A15 Nb3Au by PET-MAD-S 1.6 (machine-learned potential) -> unit-cell volume 142.6 Å³, number of formula units Z 2
RbNa2Au3BiSb (R3m) by SevenNet-l3i5+D3(BJ) (machine-learned potential) -> cell volume V (hexagonal axes) 640.7 Å³, number of formula units Z 3
W2NiC2 (P4/mbm) by PBE -> unit cell volume (10 atoms) 102.9 Å³
K2 Pb1 Se4 Sn2 (C2/m) by PBEsol -> unit-cell volume 544.0 Å³, number of atoms in the cell 18, volume per atom 30.22 Å³
Co1 I4 Rb2 (P2_1/m) by PBE -> unit-cell volume (Z = 2) 649.7 Å³
Ag2 Hg1 Pd4 (Immm) by PBEsol -> unit cell volume 220.9 Å³, number of formula units Z 2, volume per atom 15.78 Å³
Ag3 As3 In2 O12 (R-3c) by HSE06 -> unit-cell volume (hexagonal axes, 120 atoms) 1841 Å³
Ag1 As1 Eu1 (P6_3/mmc) by PET-OMat-S (machine-learned potential) -> volume of the unit cell (Z = 2) 144.8 Å³, volume per atom 24.13 Å³
zinc-blende CdSe (F-43m) by PBE+D3(BJ) -> unit cell volume 227.3 Å³, number of formula units Z 4
ordered In0.625Ga0.375 (C2/m) by PBEsol -> volume of the unit cell (16 atoms) 366.2 Å³, volume per atom 22.89 Å³
Ag1 Cd2 Se4 Tl1 (I-42m) by r²SCAN -> cell volume 464.8 Å³, number of formula units Z 2
Al3 Fe1 Ru4 (P4/mmm) by PBEsol -> unit cell volume (Z = 1) 103.6 Å³